First-principles data

According to r2SCAN+rVV10 with HSE06 band edges, the F-43m copper(I) iodide (100)/P4<sub>2</sub>/ncm gold(I) bromide (001) interface has a band offset VBM(CuI) − VBM(AuBr) of 1.28 eV and a band offset CBM(CuI) − CBM(AuBr) of 1.33 eV. At the r²SCAN level, Ca<sub>2</sub>Ag<sub>3</sub>Al<sub>5</sub> (space group #72) shows a maximum ρλ over the transport axes of 16.7 ×10⁻¹⁶ Ω m². According to r²SCAN, Ca<sub>2</sub>In<sub>2</sub>Ga (space group #12) has a shortest In–Ga distance of 2.76 Å, a shortest Ca–In distance of 3.24 Å and a shortest Ca–Ga distance of 3.26 Å. At the r²SCAN level, NbCuGeSi (space group #129) shows an ε<sub>1</sub> at 633 nm of 17 and an absorptive part ε<sub>2</sub> of the complex permittivity for 633 nm light of 28. According to r²SCAN, Pd<sub>2</sub>RhSn (space group #123) has a R at λ = 450 nm of 59 %, a R at λ = 550 nm of 59 %, a R at λ = 633 nm of 61 % and a R at λ = 650 nm of 61 %. At the r²SCAN level, ordered Hf<sub>0.125</sub>Zr<sub>0.625</sub>Ti<sub>0.25</sub> (space group #71) shows a ΔH<sub>f</sub> of 0.07 eV per atom. At the r²SCAN level, Ho<sub>2</sub>AlSi<sub>2</sub> (space group #71) shows an electrical resistivity along the a axis at room temperature of 29 μΩ cm, an electrical resistivity along the b axis at room temperature of 16 μΩ cm and a resistivity parallel to c at room temperature of 39 μΩ cm. According to r²SCAN, SrRhSn2 (space group Cmcm) (remark: metallic, and in good metals electrons carry most of the heat) has a bulk/shear modulus ratio of 2.92, a v<sub>l</sub> of 3.86 km/s, a S-wave velocity V<sub>S</sub> of 1.87 km/s, a v<sub>m</sub> of 2.10 km/s, a Debye temperature θ<sub>D</sub> of 212 K and an amorphous limit of the lattice thermal conductivity of 0.48 W m-1 K-1. At the r2SCAN+SOC level, a (100)-oriented Pb<sub>4</sub>CdTe<sub>5</sub> surface (space group #12) (11.6 Å film) (remark: doubtful: it includes the strain energy of another functional's geometry) shows a γ<sub>surf</sub> of 0.32 J m⁻². At the r2SCAN+rVV10 level, La<sub>4</sub>RhIrSe<sub>2</sub> (space group #10) shows a free-carrier plasma energy without interband screening of 3.56 eV, a minimum unscreened ħω_p over polarizations of 3.47 eV, a lowest plasmon frequency of 11.05 eV, a solar absorptance of an opaque sample of 62 %, a T<sub>lum</sub> (film thickness 10 nm) of 39 % and a width of the hyperbolic frequency range of 0.00 eV. According to r²SCAN, V2WRe (space group Fm-3m) has a ΔH<sub>f</sub> of -0.29 eV per atom. According to r2SCAN+rVV10, Cu<sub>2</sub>ZnSiTe<sub>4</sub> (space group #82) has a mass density of 5.80 g/cc and a cohesive energy of 3.31 eV per atom. Experiment gives Cu2ZnSiTe4 (tetragonal) a density of 5.795 g/cm³ (from X-ray cell). According to SevenNet-0 (machine-learned potential), ordered LaAl<sub>0.5</sub>Ga<sub>0.5</sub>O<sub>3</sub> (space group #148) has a compression modulus of 167 GPa. According to r²SCAN, As as a dilute alloying solute in B2 CoGa (remark: it replaces Ga; with a chemical potential of -0.38 eV for the replaced atom) has an E<sub>sol</sub> relative to the pure solute element of 0.45 eV. According to r²SCAN, CaSnF<sub>6</sub> (space group #148) has a bulk/shear modulus ratio of 0.52, a v<sub>l</sub> of 2.72 km/s, a S-wave velocity V<sub>S</sub> of 2.00 km/s, a v<sub>m</sub> of 2.15 km/s, a Debye temperature θ<sub>D</sub> of 249 K and an amorphous limit of the lattice thermal conductivity of 0.56 W m-1 K-1. According to r2SCAN+rVV10 with HSE06 band edges, the Ia-3 thulium oxide (110)/P-43m copper tantalum telluride (110) interface (remark: 4f levels left out) has a band offset VBM(Tm<sub>2</sub>O<sub>3</sub>) − VBM(Cu<sub>3</sub>TaTe<sub>4</sub>) of -2.21 eV and a band offset CBM(Tm<sub>2</sub>O<sub>3</sub>) − CBM(Cu<sub>3</sub>TaTe<sub>4</sub>) of 1.80 eV.